tetragonal MnGa2 [P4/mmm] | r2SCAN | conventional cell volume 48.93 Å³ | number of formula units Z 1 | volume per atom 16.31 Å³